At the r2SCAN + spin-orbit coupling level, C9H18Cl4N3O2P3 in P-1 shows a valence spin splitting of 0.00 meV, a valence spin splitting coefficient α of 0.00 eV Å, a conduction spin splitting of 0.00 meV and a conduction spin splitting coefficient α of 0.00 eV Å.
At the r2SCAN level, Li2PbSiSeS3 in Cm shows a field gradient Vzz (Li) of 0.17 ×10²¹ V/m², a field gradient's asymmetry (Li) of 0.20, a quadrupole coupling size (Li) of 0.164 MHz, a highest NQR line (Li) of 0.083 MHz, a field gradient Vzz (Pb) of -8.40 ×10²¹ V/m² and a field gradient's asymmetry (Pb) of 0.22.
According to r2SCAN+U, Zn3Mn9O16 in P-4m2 has a net moment of 0.18 μB per atom.
According to r2SCAN, a (100)-oriented surface of Ca3Ga4Ge2 in C2/m (Ca-terminated, with Ge beneath) has a work function of 2.78 eV.